Within r2SCAN, Sc2CuZn5 (Cmcm) is found to have a ρ × λ (worst axis) of 20.3 ×10⁻¹⁶ Ω m². Within r2SCAN, Ca6InSi2 (Immm) is found to have a ρ × λ (worst axis) of 98.9 ×10⁻¹⁶ Ω m² and a transport spin polarisation of -23 %. Mg2Ni2Sn (Immm) was studied in r2SCAN, where its ρ × λ (worst axis) equals 20.5 ×10⁻¹⁶ Ω m². Within r2SCAN, Zr2Fe3Ni4 (C2/m) is found to have a ρ × λ (worst axis) of 18.1 ×10⁻¹⁶ Ω m² and a transport spin polarisation of 41 %.